Calculated properties

scandium chromite (space group Pnma), temp. 600 K by r2SCAN+U → lattice thermal conductivity 3.3 W/(m K), isotopically pure lattice thermal conductivity 3.3 W/(m K), lattice thermal conductivity in 100 nm grains 2.9 W/(m K), lattice thermal diffusivity 0.86 mm²/s, isochoric heat capacity 3.82 MJ/(m³ K), heat capacity weighted anharmonic linewidth percent of frequency 5.0
MgZn8GeF20 (space group C2/m) by derived from HSE06, and from the study of self-trapping (r2SCAN, with the carrier's self-interaction removed), with any spin-orbit correction → calculated band gap, with any spin-orbit shift, less the depth of the self-trapped hole's level 1.33 eV
Y2RhIrAl (space group Imm2) by r2SCAN meta-GGA → volume 20.1 Å³ per atom
BaAgScS3 (space group P21/m) by r2SCAN meta-GGA → mean Bader charge (Ag) 0.25 e, mean Bader charge (Ba) 1.49 e, mean Bader charge (Sc) 1.88 e, mean Bader charge (S) -1.21 e
silicon(IV) oxide (space group C2221) by r2SCAN meta-GGA → hole mass (along c) 1.4 m_e, hole mass (along a) 2.9 m_e
Ca2MnNi4As3 (space group P-4m2) by r2SCAN meta-GGA → resistivity times mean free path along worst axis 23.5 ×10⁻¹⁶ Ω m²
Ga4AsP3 (space group P-43m), interstitial As, in the growth that favours it most by r2SCAN with HSE06 band edges (remark: further charges may be stable) → formation energy with Fermi level at valence band top (charge +3) 3.51 eV, formation energy with Fermi level at valence band top (charge +2) 3.36 eV, formation energy with Fermi level at valence band top (charge +1) 3.14 eV
K2ZrI6 (space group R-3) by r2SCAN+rVV10 → energy above hull 19 meV/atom, cohesive energy 3.20 eV/atom, density 4.18 g/cm³, formation energy with spin-orbit coupling -1.341 eV/atom
LaCuSn (10-10) (space group P63/mmc), top layer a half-occupied layer of La, then CuSn by r2SCAN meta-GGA → work function 1.99 eV
La4RuRh2 (space group C2/m) by r2SCAN meta-GGA → colour CIELAB (L*) 78, colour CIELAB (a*) 1, colour CIELAB (b*) -2, colour CIELAB (C*) 2
MgCN2 (space group R-3m), +2.25% biaxial strain in the (0001) plane by r2SCAN meta-GGA → calculated smallest direct gap 5.026 eV
K2LiAlH6 (space group R-3m), K_{Li} by HSE06 hybrid DFT → transition level above valence band (+2/0) 0.94 eV, transition level below conduction band (+2/0) 2.74 eV